DFT results

CsBr2 (C2/m) / PBE0 / lowest Γ-point phonon frequency excluding acoustic modes (imaginary reported as negative) 16.32 cm-1
beryllium aluminum hydride BeAlH5 (No. 4) / r²SCAN / density-of-states mass of conduction electrons 2.2 m_0 / Nc at room temperature 8.1e+19 cm⁻³ / E_CB2 − E_CB1 1.46 eV / mh* 1.5 m_0 / mh* (DOS) 2.2 m_0 / valence-band effective DOS at room temperature 8.2e+19 cm⁻³
ScBi (scandium bismuthide) (No. 194) / MACE-MPA-0 (machine-learned potential) / formation energy per atom -0.68 eV/atom
alpha-tetraarsenic tetrasulfide, Cl at an interstitial site (Cl_i) / the study of a defect (r2SCAN+rVV10, against HSE06's band edges) / E_f(defect) at EF = (EV + EC)/2 for the most favorable chemical potentials 1.41 eV / energy to form the interstitial from its elemental reservoir at a mid-gap Fermi level 0.21 eV
Ba2InSi3 (Cm), on the lattice of Ba2InGa3 / HSEsol / D(E) averaged from about 0.2 eV below to about 0.2 eV above EF 0.404 states/eV per atom
ordered KBr0.8I0.2 (No. 12) / r²SCAN (remark: doubtful) / hole effective mass (harmonic mean over directions) 1.717 m_0
KCuC2 (P4/mmm) / LDA / Hill shear modulus 19.42 GPa / isotropic Young's modulus in the Voigt–Reuss–Hill (VRH) scheme 50.42 GPa / elastic constant C11 35.34 GPa / elastic constant C12 19.11 GPa / elastic constant C13 1.66 GPa
LaPdZn2 (Cmcm) / r²SCAN / λ at the reflectance dip 670 nm / R at the reflectance dip 54 %
ZrTiMn2 (P4/mmm) / r²SCAN / Zr atomic magnetic moment μ(Zr) -0.64 Bohr magnetons / Ti atomic magnetic moment μ(Ti) -1.14 Bohr magnetons / Mn atomic magnetic moment μ(Mn) 3.26 Bohr magnetons
Ag2MnAlSe4 (I-4), (101) surface, ending in half a plane of Ag over Se and Mn / r2SCAN+rVV10 / vacuum work function 5.65 eV
RbNa2Si17 (Fd-3m) / r²SCAN / shear modulus G 56.0 GPa / Young's modulus E 137 GPa / negative ratio of transverse to axial strain 0.22 / calculated density 2.52 g/cm³ / B 82.0 GPa / universal anisotropy 0.01
C15H13F (No. 9), S on the F site (SF) / r2SCAN+rVV10 with HSE06 band edges / charge-state transition level (0/-1) referenced to the VBM 2.42 eV / charge-state transition level (0/-1) under the CBM 1.80 eV
cobalt manganese vanadium oxide CoMnV4O12 (No. 5) / HSE06 (remark: without scattering by spins) / lattice thermal conductivity along the a axis at room temperature from the Boltzmann transport equation with HSE06 3.58 W m⁻¹ K⁻¹ / phononic thermal conductivity κph parallel to the crystallographic b axis at room temperature from the BTE at the HSE06 level 2.05 W m⁻¹ K⁻¹ / lattice thermal conductivity along the c axis at room temperature (BTE, HSE06) 2.00 W m⁻¹ K⁻¹ / mean lattice contribution to the thermal conductivity at room temperature with all elements monoisotopic (Boltzmann equation, HSE06) 2.45 W m⁻¹ K⁻¹ / largest principal value of the lattice thermal conductivity tensor at room temperature (HSE06, phonon BTE) 3.58 W m⁻¹ K⁻¹
Sb2TeS2 (R-3m) / phonons at Γ and the response to a field (r2SCAN+rVV10) / effective phonon energy for polar optical scattering 27 meV
Hf2Ir5Ga intermetallic (No. 55) / r²SCAN / average imaginary part of the interband relative permittivity (800–2500 nm) 34
MgGa2S4 (magnesium thiogallate) (No. 111) / r2SCAN with spin–orbit coupling / valence-band spin splitting 0.00 meV / spin splitting of the conduction band 0.00 meV
copper magnesium scandium selenide CuMgScSe3 (No. 11) / r²SCAN / Cu 3d orbital occupancy per atom 9.8 / normalized first moment of the occupied Cu 3d projected density of states about the VBM -2.53 eV / Sc 3d orbital occupancy per atom 1.7 / Se 4p orbital occupancy per atom 5.0 / normalized first moment of the occupied Se 4p projected density of states about the VBM -3.31 eV
AuSe4S2Br2 (No. 2) / r2SCAN, with a whole hole / cross-section σ at the first sulfur K-edge NEXAFS peak with a full 1s hole 0.404 Mb / photon energy of the first S K-edge NEXAFS peak (FCH) 2471.13 eV / first-inflection energy of the sulfur K absorption edge with a full 1s core hole 2470.6 eV / position of the most intense feature in the sulfur K-edge spectrum calculated with a full 1s hole 2471.1 eV
FeNi5 intermetallic (No. 12) / r²SCAN / magnetization 1.17 T / P(EF) -65 %
CaAg2GeS4 (100) (No. 121), top layer 2 S, then CaAg2Ge, from the bulk band edges / HSE06 / surface ionization energy 5.41 eV
NH4HCO2 (Pc) / r2SCAN+rVV10 shifted to the HSE06 gap / photon energy at which the direct absorption coefficient reaches 1 μm⁻¹ 6.87 eV / calculated onset–gap separation (E_onset − E_gap) 0.48 eV / photon energy at which the direct absorption coefficient reaches 10 μm⁻¹ 7.53 eV / direct contribution to the absorption coefficient at 589 nm 0.00 per μm / ideal PCE at 0.5 μm absorber thickness (direct transitions only) 0.0 %
Cs6Ni5O9(O2) (No. 2) / r2SCAN+U / shear modulus G 6 GPa / Young's modulus E 16 GPa
LiNO2 (No. 44) / HSE06+BSE / Eb (lowest direct exciton) 3.961 eV / lowest optically allowed excitonic transition energy 3.024 eV
TiCr2AlC2 (chromium titanium aluminum carbide) (No. 194) / r²SCAN / one-dimensional rms displacement of Ti atoms at 298 K 0.050 Å / one-dimensional rms displacement of Cr atoms at 298 K 0.055 Å / one-dimensional rms displacement of Al atoms at 298 K 0.075 Å / one-dimensional rms displacement of C atoms at 298 K 0.059 Å